Calculated properties

Task: estimate the r²SCAN+U+rVV10 result for MoO(HSO4)(SO4) in P21/c.
Answer: layer thickness d (between outermost atomic centres) 8.07 Å, basal spacing of the crystal 8.19 Å and minimum interlayer atom–atom distance 2.80 Å

Q: What does r²SCAN+rVV10 give for ZrSbSe$_{4}$ in C2/m, No. 12?
A: The layer thickness d (between outermost atomic centres) is 3.17 Å, the basal spacing of the crystal is 6.22 Å and the minimum interlayer atom–atom distance is 3.71 Å.

Q: What does r²SCAN+rVV10 give for MnTaSe$_{4}$ in C2/m, No. 12?
A: The layer thickness d (between outermost atomic centres) is 3.08 Å, the basal spacing of the crystal is 6.05 Å and the minimum interlayer atom–atom distance is 3.63 Å.

Q: What does r²SCAN+rVV10 give for La$_{4}$Se$_{3}$ in R$\bar{3}$m, No. 166?
A: The layer thickness d (between outermost atomic centres) is 10.65 Å, the single-layer strain on separation from the parent crystal is -0.3 %, the basal spacing of the crystal is 14.04 Å and the minimum interlayer atom–atom distance is 4.08 Å.

Q: What does r²SCAN+rVV10 give for RhBrCl2 in C2/m?
A: The layer thickness d (between outermost atomic centres) is 2.80 Å, the basal spacing of the crystal is 5.77 Å and the minimum interlayer atom–atom distance is 3.62 Å.